Computed values

Formula; Symmetry; Theory; Result
KSF5; Cc, No. 9; r²SCAN; "S quadrupolar coupling magnitude 24.5 MHz; S NQR frequency ν_NQR (highest line) 12.3 MHz"
Li2NH; Pnma; r²SCAN; "H quadrupolar coupling magnitude 0.255 MHz; H NQR frequency ν_NQR (highest line) 0.196 MHz"
Hf3Ti2Ir3; P6_3/mcm, No. 193; r²SCAN; "Ti quadrupolar coupling magnitude 18.5 MHz; Ti NQR frequency ν_NQR (highest line) 3.96 MHz"
CsScBr4; C2/c; r2SCAN+rVV10; "Sc quadrupolar coupling magnitude 6.29 MHz; Sc NQR frequency ν_NQR (highest line) 1.34 MHz"
ordered Ti3In0.5Al0.5; P-6m2, No. 187; r²SCAN; "Al quadrupolar coupling magnitude 0.391 MHz; Al NQR frequency ν_NQR (highest line) 0.117 MHz"
MoCo2Zn; P4/mmm, No. 123; r²SCAN; "Co quadrupolar coupling magnitude 2.66 MHz; Co NQR frequency ν_NQR (highest line) 0.571 MHz; zinc electric field gradient (Vzz) -0.57 ×10²¹ V/m²; EFG asymmetry (Zn) 0.00; Zn quadrupolar coupling magnitude 1.69 MHz; Zn NQR frequency ν_NQR (highest line) 0.508 MHz"
YSc2MgO; P4/mmm, No. 123; r²SCAN; "O quadrupolar coupling magnitude 0.511 MHz; O NQR frequency ν_NQR (highest line) 0.153 MHz"
CsGdZnPo3; Cmcm, No. 63; r2SCAN+rVV10; "Gd quadrupolar coupling magnitude 146 MHz; Gd NQR frequency ν_NQR (highest line) 74.7 MHz; zinc electric field gradient (Vzz) -2.42 ×10²¹ V/m²; EFG asymmetry (Zn) 0.59; Zn quadrupolar coupling magnitude 7.15 MHz; Zn NQR frequency ν_NQR (highest line) 2.03 MHz"
Fr2LiInSb2; Ibam, No. 72; r2SCAN+rVV10; "Sb quadrupolar coupling magnitude 275 MHz; Sb NQR frequency ν_NQR (highest line) 82.5 MHz"
LiDyZrS4; Imma, No. 74; r²SCAN; "Zr quadrupolar coupling magnitude 14.3 MHz; Zr NQR frequency ν_NQR (highest line) 4.30 MHz"
CaZn9Al2; I41/amd; r²SCAN; "Al quadrupolar coupling magnitude 5.15 MHz; Al NQR frequency ν_NQR (highest line) 1.44 MHz"
nickel arsenic sulfide (NiAsS); Pmn2_1, No. 31; r²SCAN; "As quadrupolar coupling magnitude 146 MHz; As NQR frequency ν_NQR (highest line) 73.2 MHz; sulfur electric field gradient (Vzz) 8.32 ×10²¹ V/m²; EFG asymmetry (S) 0.67; S quadrupolar coupling magnitude 14.0 MHz; S NQR frequency ν_NQR (highest line) 7.49 MHz"
RbPbBr2Cl; I4/mcm; r2SCAN+rVV10; "Cl quadrupolar coupling magnitude 16.5 MHz; Cl NQR frequency ν_NQR (highest line) 8.26 MHz"
MgAg8Ga2; C2/m; r²SCAN; "Ga quadrupolar coupling magnitude 9.42 MHz; Ga NQR frequency ν_NQR (highest line) 4.79 MHz"
Mg4InGa; P4/mmm; r²SCAN; "In quadrupolar coupling magnitude 143 MHz; In NQR frequency ν_NQR (highest line) 23.8 MHz; gallium electric field gradient (Vzz) 2.23 ×10²¹ V/m²; EFG asymmetry (Ga) 0.00; Ga quadrupolar coupling magnitude 9.24 MHz; Ga NQR frequency ν_NQR (highest line) 4.62 MHz"
C7H7BrN2O; P2_1, No. 4; r2SCAN+rVV10; "Br quadrupolar coupling magnitude 545 MHz; Br NQR frequency ν_NQR (highest line) 273 MHz"
Ba2ScInS5; Cmc2_1, No. 36; r2SCAN+rVV10; "In quadrupolar coupling magnitude 207 MHz; In NQR frequency ν_NQR (highest line) 32.9 MHz"
C20H20Cl2MnN4O2; P-1; r2SCAN+rVV10; "O quadrupolar coupling magnitude 8.74 MHz; O NQR frequency ν_NQR (highest line) 2.44 MHz; chlorine electric field gradient (Vzz) 5.20 ×10²¹ V/m²; EFG asymmetry (Cl) 0.41; Cl quadrupolar coupling magnitude 10.3 MHz; Cl NQR frequency ν_NQR (highest line) 5.28 MHz"
InGaF4; C2/c; r2SCAN+rVV10; "Ga quadrupolar coupling magnitude 23.9 MHz; Ga NQR frequency ν_NQR (highest line) 13.6 MHz"
MnHf3Se8; R-3m; r2SCAN+rVV10; "Hf quadrupolar coupling magnitude 423 MHz; Hf NQR frequency ν_NQR (highest line) 85.8 MHz"
HfCu2Zn3; P6_3/mmc, No. 194; r²SCAN; "Cu quadrupolar coupling magnitude 2.59 MHz; Cu NQR frequency ν_NQR (highest line) 1.30 MHz"
RbBeCrS3; Cmcm, No. 63; r²SCAN; "Be quadrupolar coupling magnitude 0.312 MHz; Be NQR frequency ν_NQR (highest line) 0.164 MHz; chromium electric field gradient (Vzz) 3.58 ×10²¹ V/m²; EFG asymmetry (Cr) 0.32; Cr quadrupolar coupling magnitude 13.0 MHz; Cr NQR frequency ν_NQR (highest line) 6.60 MHz"
Ca2MgZn4Ge3; P-4m2, No. 115; r²SCAN; "Mg quadrupolar coupling magnitude 8.00 MHz; Mg NQR frequency ν_NQR (highest line) 2.40 MHz"
Rb2TaSeCl5; I4mm; r2SCAN+rVV10; "Ta quadrupolar coupling magnitude 1169 MHz; Ta NQR frequency ν_NQR (highest line) 250 MHz; selenium electric field gradient (Vzz) -11.7 ×10²¹ V/m²; EFG asymmetry (Se) 0.00"
RbBaInAs2; C2/m, No. 12; r2SCAN+rVV10; "Ba quadrupolar coupling magnitude 77.3 MHz; Ba NQR frequency ν_NQR (highest line) 38.9 MHz; indium electric field gradient (Vzz) -5.67 ×10²¹ V/m²; EFG asymmetry (In) 0.16; In quadrupolar coupling magnitude 106 MHz; In NQR frequency ν_NQR (highest line) 17.6 MHz"
ordered Ta0.5Nb0.5Mo7; Cmmm, No. 65; r²SCAN; "Nb quadrupolar coupling magnitude 9.63 MHz; Nb NQR frequency ν_NQR (highest line) 1.60 MHz"
LaIr3Ga2; P6/mmm, No. 191; r²SCAN; "Ga quadrupolar coupling magnitude 34.1 MHz; Ga NQR frequency ν_NQR (highest line) 17.0 MHz"
Li2ThGeSe4; P2/m, No. 10; r²SCAN; "Ge quadrupolar coupling magnitude 8.00 MHz; Ge NQR frequency ν_NQR (highest line) 1.33 MHz"
RbLiBaCl4; P2_1/m, No. 11; r2SCAN+rVV10; "Li quadrupolar coupling magnitude 0.037 MHz; Li NQR frequency ν_NQR (highest line) 0.020 MHz; barium electric field gradient (Vzz) -6.93 ×10²¹ V/m²; EFG asymmetry (Ba) 0.45; Ba quadrupolar coupling magnitude 39.5 MHz; Ba NQR frequency ν_NQR (highest line) 20.4 MHz"
NiBiAs; Pmn2_1, No. 31; r²SCAN; "Bi quadrupolar coupling magnitude 233 MHz; Bi NQR frequency ν_NQR (highest line) 37.9 MHz; arsenic electric field gradient (Vzz) 9.97 ×10²¹ V/m²; EFG asymmetry (As) 0.07; As quadrupolar coupling magnitude 75.0 MHz; As NQR frequency ν_NQR (highest line) 37.5 MHz"
Nb2Ru3Al; Cmmm, No. 65; r²SCAN; "Al quadrupolar coupling magnitude 3.42 MHz; Al NQR frequency ν_NQR (highest line) 1.03 MHz"
Ti3CuAl2C; Fd-3m; r²SCAN; "Cu quadrupolar coupling magnitude 0.872 MHz; Cu NQR frequency ν_NQR (highest line) 0.436 MHz; aluminum electric field gradient (Vzz) -0.47 ×10²¹ V/m²; EFG asymmetry (Al) 0.00; Al quadrupolar coupling magnitude 1.65 MHz; Al NQR frequency ν_NQR (highest line) 0.495 MHz"